[r2SCAN] wurtzite gallium phosphide [P6_3mc, #186], (11-20) in-plane biaxial strain of +1.5%, no out-of-plane cell relaxation: energy relative to the unstrained cell = 6.048 meV/atom, mean in-plane stress, positive in tension = 3.087 GPa
[r2SCAN] Ru2CoCaB2 [Cmmm, #65]: volume = 13 Å³/atom
[r2SCAN] Ir2B [P63/mmc]: wavelength (dip in reflectance) = 660 nm, reflectance (dip in reflectance) = 54 %
[r²SCAN+U] MnMgY2O6 [C2/m, #12]: energy of formation = -3.2 eV/atom